According to PET-MAD-S 1.6 (machine-learned potential), tetragonal Mg2La2Pd (No. 139) (ε_biax = +3% in the (001) plane, all other strains zero) has an elastic strain energy of 13.03 meV per atom and a ⟨σ∥⟩ (tension positive) of 2.479 GPa.

According to r²SCAN+rVV10 with HSE06 band edges, Co substituting for Au in rhombohedral K3Au3Sb2 (No. 166) (under the most favorable growth conditions for the defect) has a defect formation energy at mid-gap of 0.90 eV.